PBEsol gives intermetallic Au2Al [C2/m, no. 12] a unit cell volume of 199.2 Å³ and a number of formula units Z of 4.
SevenNet-0 (machine-learned potential) gives intermetallic Co10Pd5Ni [Pm, no. 6] a unit cell volume (16 atoms) of 199.3 Å³.
PBEsol gives the hafnium zirconium oxide HfZr3O8 [C2/m, no. 12] a unit cell volume of 260.8 Å³ and a number of formula units Z of 2.
LDA gives Pb3BaSb2O [I4mm, no. 107] a unit cell volume (Z = 2) of 395.1 Å³.
PBEsol predicts that the calcium aluminum bismuth oxide Ca2AlBiO6 [I4/m, no. 87] has a unit cell volume (Z = 2) of 235.9 Å³.
MACE-MPA-0+D3(BJ) (machine-learned potential) gives NbOI2 [C2, no. 5] a unit cell volume of 441.9 Å³, a number of formula units Z of 4 and a volume per atom of 27.62 Å³.
r2SCAN-L predicts that the indium palladium bismuth antimonide In4Pd4BiSb3 [P-43m, no. 215] has a unit cell volume (Z = 1) of 282.6 Å³ and a volume per atom of 23.55 Å³.
HSE06 predicts that the sodium titanium tungsten oxide Na2TiWO6 [R3, no. 146] has a unit cell volume (hexagonal axes, Z = 3) of 367.5 Å³.